[r²SCAN] In5 Rh6 Ta1 (Cmmm, orthorhombic): elastic constant C11 = 266 GPa, elastic constant C12 = 120 GPa, elastic constant C13 = 150 GPa, elastic constant C22 = 259 GPa, elastic constant C23 = 155 GPa, elastic constant C33 = 223 GPa
[PET-OMat-S (machine-learned potential)] Mg2ZrN2 (P-3m1), -1% uniaxial strain along [0001] (remark: without LO-TO splitting): highest Γ-point phonon frequency = 471 cm^-1
[MACE-MPA-0 (machine-learned potential)] As2 Cd1 Si1 (Ama2, orthorhombic) (remark: without LO-TO splitting): highest Γ-point phonon frequency = 395 cm^-1
[r²SCAN] MoCr8 (I4/mmm): PDOS(E_F) of molybdenum 4d orbitals per eV per atom of Mo = 0.20, PDOS(E_F) of chromium 3d orbitals per eV per atom of Cr = 0.11
[HSE] SrVHTeO6 (P21/c), (100) surface, ending in O over VO, from the bulk band edges: VBM depth below vacuum = 8.72 eV
[r²SCAN] Cr1 S4 Y2 (Pca2₁, orthorhombic), (010) facet, S (out of YCrS₃) termination above YCrS₂ (out of YCrS₃) and Y: scalar surface stress ½ Tr f (positive if tensile) = 0.0 N/m
[r²SCAN] Sn2 Ta1 (Fddd, orthorhombic): N(E_F) = 0.51 per eV per atom
[r²SCAN] PdSe2 (C2/c): computed minimum vertical gap between the valence and conduction bands = 0.24 eV
[r²SCAN] LaY2S4 (Cmcm): mean interband ε″ (800–2500 nm) = 7.5
[r²SCAN+rVV10] fcc Al (111)/tetragonal TaP (001) interface: shortest interfacial contact distance = 2.65 Å, work function difference (Al minus TaP) = -0.550 eV
[r²SCAN] Cd5 O1 S4 (I4̄, tetragonal), point defect V_{Cd}⁰, cadmium chemical potential at its upper limit: formation energy E_f = 3.98 eV
[r²SCAN] B3 Bi1 S6 (P1, triclinic): E_form = -0.39 eV per atom
[r²SCAN + SOC] K6 O4 Zn1 (P6₃mc, hexagonal): magnitude of the valence-band spin splitting = 5 meV, magnitude of the conduction-band spin splitting = 0.00 meV
[HSE12s] Os2 P2 Y1 (I4/mmm, tetragonal): D(E) averaged from about 0.2 eV below to about 0.2 eV above E_F = 0.208 states/eV per atom
[vdW-DF3-opt1] As2 Cs1 Mg2 Rb1 (P4mm, tetragonal): average volume per atom = 29.0 Å³ per atom
[r²SCAN] Ir3 Mg13 (R3̄c, rhombohedral), (112̄0) facet: surface energy = 1.00 J/m²